Simulation summary

Sr$_{2}$SiO$_{4}$ (Fddd, #70), at 600 K | r2SCAN | median free path (heat carriers) 8.8 nm | median speed (heat carriers) 2.7 km/s | median lifetime (heat carriers) 2.8 ps
NaYGeO$_{4}$ (Pnma, #62), at 600 K | r2SCAN | median free path (heat carriers) 13 nm | median speed (heat carriers) 3.0 km/s | median lifetime (heat carriers) 4.1 ps
MgSbF$_{5}$ (P2$_{1}$/c, #14), at 300 K | r2SCAN | median free path (heat carriers) 9.5 nm | median speed (heat carriers) 2.2 km/s | median lifetime (heat carriers) 3.9 ps
Al$_{2}$Se$_{3}$ (Imm2, #44), at 300 K | r2SCAN+rVV10 | median free path (heat carriers) 50 nm | median speed (heat carriers) 2.2 km/s | median lifetime (heat carriers) 22 ps
GeAsS (Pnna, #52), at 600 K | r2SCAN+rVV10 | median free path (heat carriers) 33 nm | median speed (heat carriers) 2.1 km/s | median lifetime (heat carriers) 17 ps
ordered BaSe$_{0.2}$S$_{0.8}$ (Immm, #71), at 300 K | r2SCAN+rVV10 | median free path (heat carriers) 72 nm | median speed (heat carriers) 1.9 km/s | median lifetime (heat carriers) 30 ps
tetragonal ZrF$_{4}$, at 300 K | r2SCAN | median free path (heat carriers) 22 nm | median speed (heat carriers) 3.8 km/s | median lifetime (heat carriers) 4.9 ps
collinsite (Ca$_{2}$Mg(PO$_{4}$)$_{2}$·2H$_{2}$O), at 600 K | r2SCAN | median free path (heat carriers) 6.5 nm | median speed (heat carriers) 3.7 km/s | median lifetime (heat carriers) 1.7 ps
1T-PtSe$_{2}$, at 300 K | r2SCAN+rVV10 | median free path (heat carriers) 87 nm | median speed (heat carriers) 2.4 km/s | median lifetime (heat carriers) 27 ps
BeAl$_{2}$SiN$_{4}$ (I$\bar{4}$2m, #121), at 300 K | r2SCAN | median free path (heat carriers) 130 nm | median speed (heat carriers) 6.2 km/s | median lifetime (heat carriers) 19 ps
YBiO$_{4}$ (P2$_{1}$/c, #14), at 300 K | r2SCAN | median free path (heat carriers) 19 nm | median speed (heat carriers) 2.6 km/s | median lifetime (heat carriers) 6.8 ps
calcio-olivine (Ca$_{2}$SiO$_{4}$), at 300 K | r2SCAN | median free path (heat carriers) 30 nm | median speed (heat carriers) 3.7 km/s | median lifetime (heat carriers) 8.1 ps
PdCrF6 (P-1), at 300 K | r2SCAN+U | median free path (heat carriers) 26 nm | median speed (heat carriers) 3.2 km/s | median lifetime (heat carriers) 7.5 ps
Mo9Se11 (P63/m), at 600 K | r2SCAN | median free path (heat carriers) 29 nm | median speed (heat carriers) 1.9 km/s | median lifetime (heat carriers) 14 ps
NiAsO$_{4}$ (I4$_{1}$md, #109), at 300 K | r2SCAN+U | median free path (heat carriers) 32 nm | median speed (heat carriers) 4.2 km/s | median lifetime (heat carriers) 6.9 ps
ordered Hg$_{0.5}$Zn$_{0.5}$Te (Pmn2$_{1}$, #31), at 300 K | r2SCAN+rVV10 | median free path (heat carriers) 25 nm | median speed (heat carriers) 1.5 km/s | median lifetime (heat carriers) 17 ps
CsPdTe (C2/m), at 300 K | r2SCAN+rVV10 | median free path (heat carriers) 9.4 nm | median speed (heat carriers) 1.5 km/s | median lifetime (heat carriers) 6.0 ps
3R-AgFeO$_{2}$, at 300 K | r2SCAN+U | median free path (heat carriers) 51 nm | median speed (heat carriers) 3.9 km/s | median lifetime (heat carriers) 13 ps
SnSe$_{2}$ (R$\bar{3}$m, #166), at 300 K | r2SCAN+rVV10 | median free path (heat carriers) 31 nm | median speed (heat carriers) 2.3 km/s | median lifetime (heat carriers) 10 ps
Cd$_{2}$GeP$_{4}$ (Pnma, #62), at 600 K | r2SCAN | median free path (heat carriers) 42 nm | median speed (heat carriers) 2.2 km/s | median lifetime (heat carriers) 21 ps
2H-WSe$_{2}$ (P6$_{3}$/mmc, #194), at 600 K | r2SCAN+rVV10 | median free path (heat carriers) 68 nm | median speed (heat carriers) 2.6 km/s | median lifetime (heat carriers) 23 ps
La$_{2}$PN (P2/c, #13), at 600 K | r2SCAN | median free path (heat carriers) 20 nm | median speed (heat carriers) 2.2 km/s | median lifetime (heat carriers) 8.8 ps
BaNiTeO$_{6}$ (P312, #149), at 600 K | r2SCAN+U | median free path (heat carriers) 11 nm | median speed (heat carriers) 2.7 km/s | median lifetime (heat carriers) 5.1 ps
MgMoO$_{4}$ (Cmcm, #63), at 300 K | r2SCAN | median free path (heat carriers) 23 nm | median speed (heat carriers) 3.0 km/s | median lifetime (heat carriers) 7.9 ps
AgPd2S3 (P-3m1), at 300 K | r2SCAN | median free path (heat carriers) 7.9 nm | median speed (heat carriers) 1.7 km/s | median lifetime (heat carriers) 4.9 ps
paramelaconite (Cu$_{4}$O$_{3}$), at 600 K | r2SCAN | median free path (heat carriers) 19 nm | median speed (heat carriers) 2.1 km/s | median lifetime (heat carriers) 8.2 ps
Eu$_{2}$SiO$_{3}$Cl$_{2}$ (I4/m, #87), at 300 K | r2SCAN | median free path (heat carriers) 14 nm | median speed (heat carriers) 1.8 km/s | median lifetime (heat carriers) 5.1 ps
CdBeS$_{2}$ (Pna2$_{1}$, #33), at 600 K | r2SCAN | median free path (heat carriers) 94 nm | median speed (heat carriers) 2.6 km/s | median lifetime (heat carriers) 26 ps
AgF$_{2}$ (Pbcn, #60), at 300 K | r2SCAN+rVV10 | median free path (heat carriers) 8.8 nm | median speed (heat carriers) 1.6 km/s | median lifetime (heat carriers) 5.3 ps